Simulation summary

At the r2SCAN level, Ni4CaSrSi2 in #187 shows a principal EFG component Vzz at the Sr site of -10.9 ×10²¹ V/m², an EFG asymmetry (Sr) of 0.00, a modulus of the strontium nuclear quadrupole coupling e²Qq/h of 80.2 MHz, a highest ν_NQR(Sr) of 13.4 MHz, a principal EFG component Vzz at the Ca site of -3.79 ×10²¹ V/m² and an EFG asymmetry (Ca) of 0.00.

At the r2SCAN level, MoSi in Cmcm shows a principal EFG component Vzz at the Mo site of -4.55 ×10²¹ V/m², an EFG asymmetry (Mo) of 0.22, a modulus of the molybdenum nuclear quadrupole coupling e²Qq/h of 2.42 MHz, a highest ν_NQR(Mo) of 0.720 MHz, a principal EFG component Vzz at the Si site of -2.39 ×10²¹ V/m² and an EFG asymmetry (Si) of 0.09.

At the r2SCAN level, SnCo3B in #221 shows a principal EFG component Vzz at the Co site of -2.89 ×10²¹ V/m², an EFG asymmetry (Co) of 0.00, a modulus of the cobalt nuclear quadrupole coupling e²Qq/h of 29.4 MHz, a highest ν_NQR(Co) of 6.30 MHz, a principal EFG component Vzz at the Sn site of 0.00 ×10²¹ V/m² and a principal EFG component Vzz at the B site of 0.00 ×10²¹ V/m².

At the r2SCAN level, Pt2AcLiSi2 in #164 shows a principal EFG component Vzz at the Si site of -1.86 ×10²¹ V/m² and an EFG asymmetry (Si) of 0.00.

According to r²SCAN+rVV10, ZnCdTe2 in #115 has a principal EFG component Vzz at the Te site of -4.90 ×10²¹ V/m² and an EFG asymmetry (Te) of 0.59.

According to r2SCAN, Ga3Pt2Ti3 in #189 has a principal EFG component Vzz at the Ti site of 4.77 ×10²¹ V/m², an EFG asymmetry (Ti) of 0.12, a modulus of the titanium nuclear quadrupole coupling e²Qq/h of 28.5 MHz, a highest ν_NQR(Ti) of 6.10 MHz, a principal EFG component Vzz at the Ga site of -7.30 ×10²¹ V/m² and an EFG asymmetry (Ga) of 0.56.

According to r2SCAN, Ti2P in #139 has a principal EFG component Vzz at the P site of -0.48 ×10²¹ V/m² and an EFG asymmetry (P) of 0.00.

At the r²SCAN+U level, Mn2F5 in #15 shows a principal EFG component Vzz at the Mn site of -1.63 ×10²¹ V/m², an EFG asymmetry (Mn) of 0.26, a modulus of the manganese nuclear quadrupole coupling e²Qq/h of 13.0 MHz and a highest ν_NQR(Mn) of 3.85 MHz.

According to r2SCAN, AlIr2La2 in #15 has a principal EFG component Vzz at the La site of 13.9 ×10²¹ V/m², an EFG asymmetry (La) of 0.97, a modulus of the lanthanum nuclear quadrupole coupling e²Qq/h of 69.1 MHz, a highest ν_NQR(La) of 13.3 MHz, a principal EFG component Vzz at the Al site of -2.12 ×10²¹ V/m² and an EFG asymmetry (Al) of 0.45.

At the r²SCAN+rVV10 level, BiSnAu2Ba in #11 shows a principal EFG component Vzz at the Bi site of -42.5 ×10²¹ V/m², an EFG asymmetry (Bi) of 0.06, a modulus of the bismuth nuclear quadrupole coupling e²Qq/h of 433 MHz and a highest ν_NQR(Bi) of 72.2 MHz.

At the r2SCAN level, Nb7LaO19 in #150 shows a principal EFG component Vzz at the La site of -3.73 ×10²¹ V/m², an EFG asymmetry (La) of 0.00, a modulus of the lanthanum nuclear quadrupole coupling e²Qq/h of 18.6 MHz and a highest ν_NQR(La) of 3.98 MHz.

According to r²SCAN+U, CoCu6O8 in #225 has a principal EFG component Vzz at the Cu site of -2.40 ×10²¹ V/m², an EFG asymmetry (Cu) of 0.52, a modulus of the copper nuclear quadrupole coupling e²Qq/h of 12.8 MHz, a highest ν_NQR(Cu) of 6.67 MHz, a principal EFG component Vzz at the Co site of 0.00 ×10²¹ V/m² and a principal EFG component Vzz at the O site of -9.30 ×10²¹ V/m².